Compound & Space group & Theory & Result \\
\hline
Y3Ni4Si4 & Immm & DFT-HSE06 & unit-cell volume 348.5 Å³; number of formula units Z 2 \\
Ta5Zn & P2/m & DFT-r2SCAN & cell volume 104.4 Å³; number of formula units Z 1 \\
CrF$_{4}$Rb & #127 & DFT-r2SCAN & unit cell volume (Z = 2) 178.3 Å³ \\
AsBeNa & #194 & DFT-r2SCAN & conventional cell volume (Z = 2) 112.0 Å³ \\
La$_{6}$P$_{2}$SeTe$_{3}$ & #12 & r2SCAN+rVV10 & unit cell volume 735.1 Å³; number of formula units Z 2; volume per atom 30.63 Å³ \\
O$_{9}$Sr$_{3}$Y$_{4}$ & #146 & DFT-HSE06 & cell volume (hexagonal axes) 769.7 Å³; number of formula units Z 3; volume per atom 16.03 Å³ \\
Ag$_{3}$GaIn$_{2}$Te$_{6}$ & #5 & DFT-r2SCAN & volume of the unit cell (24 atoms) 789.3 Å³ \\
BH$_{4}$I$_{7}$In$_{4}$Tl$_{4}$ & #6 & r2SCAN+rVV10 & cell volume V 590.8 Å³; number of formula units Z 1 \\